DFT results

formula; space group; theory; remark; current spin polarization P (maximized over direction) [%]; largest altermagnetic splitting between spin-up and spin-down bands [eV]; avg. altermagnetic splitting ΔE_avg [eV]
Re2NiSr4O12; R-3m; DFT (r2SCAN); not an altermagnet; 0.00; 0.00; 0.000
Sn3Mn2O8; C2/m; DFT (r2SCAN); not an altermagnet; 0.00; 0.00; 0.000